1. tetragonal Cu₂S, V_{S} center: HSE06 trap level E_t − E_v (0/−) 1.54 eV, trap depth E_c − E_t (0/−) 0.20 eV
2. Cu3In3O8 (P21/c): r2SCAN incompressibility 147 GPa